K2SrTa2O7 (I4/mmm), -3% uniaxial strain along [110], other dimensions held | HSE06 | mean distance to the nearest neighbour: 2.127 Å | shortest distance from O to its first shell of neighbours: 1.849 Å | longest distance from O to its first shell of neighbours: 2.118 Å
BiMnO6W (Cc, no. 9), 600 K | r2SCAN+U | frequency below which heat is carried (50%): 48 cm-1 | frequency below which heat is carried (90%): 310 cm-1
BGO (Bi4Ge3O12), antimony incorporated on the germanium sublattice (SbGe) | r2SCAN with HSE06 band edges | emission width at 300 K (electron capture at charge 0): 0.76 eV
O2Si (Ibam, no. 72), hole transport | HSE06 with spin–orbit coupling | Seebeck coefficient at 600 K (doping 1e+18 per cm³): 832 μV/K | Seebeck coefficient at 600 K (doping 1e+19 per cm³): 633 μV/K | Seebeck coefficient at 600 K (doping 1e+20 per cm³): 435 μV/K | Seebeck coefficient at 600 K (doping 1e+21 per cm³): 236 μV/K
Sr2CaMoO6 (P21/c) | r2SCAN | shear modulus: 63 GPa | Young's modulus: 162 GPa
Br2FNd (R3m, no. 160) | r2SCAN+rVV10 | field gradient Vzz (F): -5.70 ×10²¹ V/m² | field gradient's asymmetry (F): 0.00
PdSe(100) covered by Cu2ZnSiS4(010) | r2SCAN+rVV10 with HSE06 band edges | valence offset (film less substrate): -0.26 eV | conduction offset (film less substrate): 1.53 eV
Al5CoLa (P4/mmm, no. 123), at a pressure of 4.5 GPa | r2SCAN | change in volume: -4.532 %
Y2Se3 (R-3) | r2SCAN | energy of formation: -2.2 eV/atom
(001)-oriented scheelite-type GdO4V surface, 5.6 Å thick film | PBEsol+SOC | net moment: 1.2 μB/atom
(010)-oriented Hg3S4Zn surface (Cm, no. 8), 6.1 Å thick film | HISS+SOC | surface electron affinity: 4.1 eV
BaRhSn2 (Cmcm, no. 63) | r2SCAN | unscreened plasma energy of free electrons: 3.99 eV | least unscreened plasma energy over polarisations: 2.94 eV | lowest plasmon: 11.75 eV | sunlight absorbed by an opaque piece: 49 % | daylight through a 10 nm film: 40 % | width of hyperbolic range: 0.00 eV
LiNbO3-type O3SnZn | HSE06 (on a learned potential's structures, which DFT didn't relax again where its forces were small, with any size correction from that potential's own relaxations, and in HSE06's lattice) | migration barrier for O by vacancies along the easiest path, by HSE06: 0.90 eV
GeIrLi4O6 (C2, no. 5) | r2SCAN | Neel temperature: 37 K | mean field temperature: 53 K | Curie Weiss temperature: 38 K | magnon bandwidth: 49 meV | fastest magnon speed: 6.4 km/s | slowest magnon speed: 2.4 km/s
Ir2Ni (P-3m1, no. 164) | MACE-MPA-0 (machine-learned potential) | lowest optical phonon at the zone centre (negative if imaginary): 89.88 cm⁻¹
AlMn5Ta2W (Imma, no. 74), double counting: fixed, bands: r2scan, kelvin: 600 | r2SCAN+DMFT at 600 K with a fixed double counting, paramagnetic | paramagnet's gap by DMFT: 0.0 eV | mass enhancement by DMFT: 1.49 | electronic heat capacity coefficient γ by DMFT, per formula unit: 48.1 mJ/(mol K²) | paramagnet's largest lasting local moment along one axis by DMFT: 0.72 μB | largest instantaneous local moment along one axis by DMFT: 2.10 μB
MgGeO3 (P21/m) | r2SCAN+rVV10 | highest phonon frequency: 931 cm-1 | highest longitudinal phonon frequency at gamma: 931 cm-1 | mean phonon frequency: 421 cm-1 | Debye temperature of the mean phonon frequency: 808 K | widest phonon gap: 57 cm-1 | zero point energy: 78.3 meV/atom
CdHfK2Te4 (P2/m, no. 10) | r2SCAN+rVV10 | band centre from the valence band top (filled shells, Te 5s): -10.90 eV | electrons per atom (filled shells, Te 5p): 4.9 | band centre from the valence band top (filled shells, Te 5p): -2.34 eV
rutile SnO2 (P42/mnm), Zn on Sn's site | HSE06 | transition level above valence band (-1/-2): 1.12 eV | transition level below conduction band (-1/-2): 1.72 eV
RbLiScF5 (C2/c) | r2SCAN | electron density of states mass: 16 m_e | effective density of conduction states at 300 K: 1.7e+21 per cm³ | distance to the next conduction band: 0.04 eV | hole mass: 17 m_e | hole density of states mass: 24 m_e | effective density of valence states at 300 K: 2.9e+21 per cm³
Ga3Nd2Zn2 (Cmcm, no. 63) | PBEsol with the coupling to phonons | Sommerfeld coefficient γ: 9.05 mJ/(mol K²)
AlPSe4 (I222, no. 23) | r2SCAN+rVV10 | elastic constant (C11): 96.7 GPa | elastic constant (C12): 0.2 GPa | elastic constant (C13): 7.7 GPa | elastic constant (C22): 14.6 GPa | elastic constant (C23): 11.1 GPa | elastic constant (C33): 15.5 GPa
AgF6LiRb2 (Fm-3m, no. 225) | r2SCAN | energy above hull: 0.0 meV/atom | cohesive energy: 3.50 eV/atom | density: 4.58 g/cm³
Ge2In3Mg3Pd (P-62m, no. 189) | r2SCAN | interband ε2 (3 eV): 21 | interband ε2 (5 eV): 5.2
BP2Rb3 (C2/c, no. 15) | diffusion Monte Carlo on cohesion (with LDA's fixed nodes, against r2SCAN) | correction by diffusion Monte Carlo to the cohesive energy: 0.00 eV per atom
amorphous Sb31Se35Te34 | r2SCAN+rVV10 (remark: a learned potential made the glass) | density: 5.53 g/cm³
Ag5Br8Na (I-4, no. 82) | r2SCAN+rVV10 | reflectance (450 nm): 8 % | reflectance (550 nm): 7 % | reflectance (633 nm): 4 % | reflectance (650 nm): 3 %
BiAsO4 (P21/m) | r2SCAN+rVV10 (remark: without LO-TO splitting) | top optical phonon: 869 cm-1
KLi6O6Sb (R-3m, no. 166) | r2SCAN | field gradient Vzz (O): 7.92 ×10²¹ V/m² | field gradient's asymmetry (O): 0.18 | quadrupole coupling size (O): 4.90 MHz | highest NQR line (O): 1.46 MHz
C2NbTa2 (C2/c, no. 15) | r2SCAN | mean interband ε2 from 800 to 2500 nm: 24
TiN(100)/K2PtCl6(100) stack | r2SCAN+rVV10 | shortest distance across: 2.28 Å | interface dipole: -1.16 eV
(001)-oriented CuS2Sr surface (Cmcm, no. 63), 6.8 Å thick film | PBEsol+DMFT | largest lasting moment of a d shell in the paramagnet: 0.150 μB | largest instantaneous moment of a d shell: 0.527 μB | mass enhancement of the quasiparticles: 1.093